crystal & symmetry & case & theory & remark & result \\
\hline
LiTl2AgTe2 & Ibam, No. 72 & - & r²SCAN+rVV10 shifted to the HSE06 gap & - & na(589 nm) 4.55; n (E ∥ b, λ = 589 nm) 4.19; refractive index at 589 nm for light polarized along c 4.48 \\
Nd(IO3)3 (neodymium iodate) & P21/c, No. 14 & H interstitial defect (H_i), in equilibrium with the phases into which the crystal would decompose & r²SCAN with HSE06 band edges & further charges may be stable & defect formation energy with EF halfway between the VBM and CBM 1.21 eV \\
Zr8O2N3 & C2/m, No. 12 & - & hybrid DFT (HSE06) & - & magnetic moment per atom 0.0 μB/atom \\
C6H12CuN2O4 & P21/c, No. 14 & - & r²SCAN+rVV10 & - & electron effective mass along the a axis 17 m0; electron effective mass along b 34 m0 \\
C24H20Br2O6 & P-1 & - & r²SCAN+rVV10 & - & energy separation between the two highest valence bands 0.00 eV \\
La2Pt4BiSb3 & P-4m2 & - & DFT (r2SCAN) & - & absolute value of eQV_zz/h at the bismuth nucleus 340 MHz; highest ν_NQR(Bi) 56.7 MHz \\
WNi14Cu & P4/mmm, No. 123 & - & r²SCAN + spin-orbit coupling & - & magnetocrystalline anisotropy constant -0.76 MJ/m³; MAE -0.069 meV per magnetic atom; spin part of the magnetisation 0.49 T \\
Pb2ScBiO6 & R-3, No. 148 & +1.5% uniaxial strain along [0001], other dimensions held & DFT (PBEsol) & - & E_strain 1.169 meV per atom; σ (uniaxial, tension positive) 2.056 GPa \\
CuAl7 & Fm-3m, No. 225 & - & DFT (r2SCAN) & - & shear modulus μ 52.9 GPa; Young's modulus 135 GPa; Poisson's ratio (μ) 0.27; ρ_calc 3.43 g/cm3; modulus of hydrostatic compression 99.4 GPa; AU 0.20 \\
MgSeO3·2H2O & P21/c, No. 14 & (011)-oriented surface, terminated by OH (out of O2H) over 2 H, O (out of O2H) and O & DFT (r2SCAN) & - & occupied surface-state energy referenced to the valence band top 0.20 eV; direction-averaged surface stress (tensile positive) 0.0 N/m \\
MnAl2SeS3 & P1, No. 1 & at 300 K & DFT (r2SCAN) & - & upper cut-off frequency enclosing 50% of the integrated spectral thermal conductivity κ(ω) for 100 nm grains 59 cm^-1; upper cut-off frequency enclosing 90% of the integrated spectral thermal conductivity κ(ω) for 100 nm grains 139 cm^-1 \\
ScHfTaO6 & P42nm, No. 102 & - & DFT (r2SCAN) & - & high-frequency dielectric constant ε∞ 4.67; ε0 − ε∞ 26.1; index of refraction (n) 2.16; linear birefringence 0.119; optical reflectivity at photon energies below Eg 0.135; optical polarizability 14.3 Å³ per formula unit \\
Na2SrSbH & P4/mmm, No. 123 & - & vdW-DF2 & - & lowest Γ-point phonon frequency excluding acoustic modes (imaginary reported as negative) 53.55 cm^-1 \\
Bi3AsSe3 & P21/m, No. 11 & - & HSE06 + spin-orbit coupling & - & intrinsic conductivity per relaxation time σ/τ at 300 K along the least conductive axis 0.069 ×10¹⁸ per Ω m s; intrinsic conductivity per relaxation time σ/τ at 600 K along the least conductive axis 0.70 ×10¹⁸ per Ω m s; intrinsic conductivity per relaxation time σ/τ at 900 K along the least conductive axis 2.7 ×10¹⁸ per Ω m s \\
BaAsF5 & P-1 & - & hybrid DFT (HSE06) & - & high-frequency dielectric constant ε∞ 2.40; index of refraction (n) 1.55; linear birefringence 0.076; optical reflectivity at photon energies below Eg 0.046; optical polarizability 8.45 Å³ per formula unit \\
Ti3Ni & Pm-3n, No. 223 & - & DFT (r2SCAN) & - & reflectivity (450 nm) 48 %; reflectivity (550 nm) 65 %; reflectivity (633 nm) 67 %; reflectivity (650 nm) 66 % \\
K2Ce2MnSe6 & C2/m & - & r²SCAN+rVV10 & - & E_f -1.6 eV per atom \\
TaCo3In2 & P4/mmm, No. 123 & - & DFT (r2SCAN) & - & shear modulus μ 77.0 GPa; Young's modulus 198 GPa; Poisson's ratio (μ) 0.28; ρ_calc 10.9 g/cm3; modulus of hydrostatic compression 151 GPa; AU 0.21 \\
V2AlC MAX phase & P63/mmc & -3% uniaxial strain along [11-20] & optB88-vdW & - & lowest Γ-point phonon frequency excluding acoustic modes (imaginary reported as negative) 106.1 cm^-1 \\
NaBa4Be2Zr2B6O18ICl2 & P42nm, No. 102 & - & DD-r²SCANH with spin-orbit coupling & - & calculated energy gap 7.2 eV \\
RbAuUSe2S & C2/m, No. 12 & - & r²SCAN+rVV10 & - & U-site μ_spin magnitude (incl. SOC) 1.85 Bohr magnetons \\
Na8HfO6 & R-3, No. 148 & - & DFT (r2SCAN) & - & ρ_calc 4.00 g/cm3; formation energy with respect to competing phases 54 meV per atom; cohesive energy of the solid 4.03 eV per atom \\
KInTe2 & I4/mcm, No. 140 & - & HSE06 + spin-orbit coupling & - & thermopower of the undoped material at 900 K assuming DOS-proportional scattering -841 μV/K \\
α-aluminium oxide & R-3c, No. 167 & Ge–Mg complex (Ge_Al–Mg_Al) & hybrid DFT (HSE06) & - & magnetic moment (q = +1) 1 Bohr magnetons; magnetic moment (q = 0) 0 Bohr magnetons; magnetic moment (q = -2) 0 Bohr magnetons \\
MoTeS4 & P2/m & +3% biaxial strain in the (100) plane & r²SCAN+rVV10 & without LO-TO splitting & ω_max(Γ) 298 cm^-1 \\
Y5Mg13Zn5 & Cmcm & - & DFT (r2SCAN) & - & calculated energy gap 0.0 eV \\
SrGa2 & Imma & - & DFT (r2SCAN) & - & plasma energy 2.66 eV; √⟨v_F²⟩ 6.21 ×10⁵ m/s; product of resistivity and mean free path 45.8 ×10⁻¹⁶ Ω m²; min. plasma freq. 2.27 eV; maximum plasma frequency 3.22 eV; figure of merit ρλ along the optimal transport axis 32.5 ×10⁻¹⁶ Ω m² \\
CdB2GeO6 & R-3, No. 148 & on the lattice of MgB2GeO6 & DFT (PBEsol) & - & lowest Γ-point phonon frequency excluding acoustic modes (imaginary reported as negative) 159.3 cm^-1; ε∞ (isotropic average) 3.676; long-wavelength refractive index n∞ averaged over polarisation directions 1.917; birefringence n∥ − n⊥ relative to the optic axis -0.124 \\
MnSe2O5 & C2/c & - & hybrid DFT (HSE06) & - & calculated energy gap 3.7 eV \\
MoP2 & Cmc21 & - & PBEsol+DMFT & - & long-time d-shell moment in the paramagnet (maximum over sites) 0.000 Bohr magnetons; instantaneous d-shell moment (maximum over sites) 1.706 Bohr magnetons; m*/m_band 1.083 \\
Ni3AuSn2 & P-3m1, No. 164 & - & DFT (r2SCAN) & - & atomic volume 15 Å^3/atom \\
K2BaGeO4 & I-4 & - & DFT (r2SCAN) & - & electron effective mass mn* (density of states) 0.44 m0; 300 K effective density of conduction-band states NC 7.4e+18 cm⁻³; energy distance from the lowest conduction band to the next 2.75 eV; mh* 9.8 m0; m*_DOS,h 18 m0; VB effective density of states at 300 K 1.9e+21 cm⁻³ \\